Calculated properties

CaPdZn3 (space group Cmcm) | DFT-r2SCAN | E_above_hull: 60 meV atom⁻¹ | cohesive energy of the solid: 2.53 eV/atom | density of states at the Fermi level: 0.41 per eV per atom | unrenormalized Sommerfeld coefficient γ0: 4.85 mJ/(mol K²) | ρ: 6.10 g/cm³
BiCo2BP2O10 (space group P2_1/m) | r2SCAN+U | molar heat capacity at constant volume at 50 K: 37 J/(mol K) | molar heat capacity at constant volume at 100 K: 102 J/(mol K) | molar heat capacity at constant volume at 200 K: 198 J/(mol K) | molar heat capacity at constant volume at 298 K: 259 J/(mol K) | molar heat capacity at constant volume at 600 K: 346 J/(mol K) | molar heat capacity at constant volume at 1000 K: 378 J/(mol K)
YCuMgSe3 (space group P21/m) | DFT-r2SCAN | molar heat capacity at constant volume at 50 K: 50.4 J/(mol K) | molar heat capacity at constant volume at 100 K: 103.8 J/(mol K) | molar heat capacity at constant volume at 200 K: 135.0 J/(mol K) | molar heat capacity at constant volume at 298 K: 142.8 J/(mol K) | molar heat capacity at constant volume at 600 K: 148.2 J/(mol K) | molar heat capacity at constant volume at 1000 K: 148.8 J/(mol K)
CuGa2 in which Au and Al respectively replace 1 of 7 Cu and 7 of 14 Ga atoms | DFT-r2SCAN (remark: it fails the test of stability) | volume change vs. the unreacted elements: -1.50 % | ΔHf: -0.116 eV/atom | signed distance to the convex hull of competing phases (negative if stable): 0.078 eV/atom